Computed values

According to r²SCAN, cadmium protactinium neptunium oxide (CdPa2NpO8) in I-4m2 has an energy above hull of 0.0 meV/atom, a cohesive energy of 6.83 eV/atom, a density of 9.97 g/cm³ and a formation energy with spin-orbit coupling of -3.436 eV/atom. According to r²SCAN, radium vanadium oxide (RaV2O6) in C222 has an energy above hull of 0.0 meV/atom, a cohesive energy of 5.91 eV/atom, a density of 4.74 g/cm³ and a formation energy with spin-orbit coupling of -2.817 eV/atom.